Simulation summary

| formula | space group | method | result |
|---|---|---|---|
| trigonal PbAg<sub>2</sub>Cs<sub>3</sub>Cl<sub>9</sub> | P-3m1, no. 164 | r²SCAN+rVV10 | 5p-projected electron count per Cs site in the occupied bands 6.0; band center ε_5p − E<sub>F</sub> of occupied Cs states -7.10 eV; 4d-projected electron count per Ag site in the occupied bands 9.6; band center ε_4d − E<sub>F</sub> of occupied Ag states -3.16 eV; 6s-projected electron count per Pb site in the occupied bands 1.7; band center ε_6s − E<sub>F</sub> of occupied Pb states -7.04 eV |
| monoclinic Bi<sub>2</sub>La<sub>4</sub>SbP | P2/m, no. 10 | r²SCAN+rVV10 | average volume of lanthanum atoms by Bader partitioning 24.3 Å3; average volume of bismuth atoms by Bader partitioning 45.8 Å3; average volume of antimony atoms by Bader partitioning 43.5 Å3; average volume of phosphorus atoms by Bader partitioning 36.8 Å3 |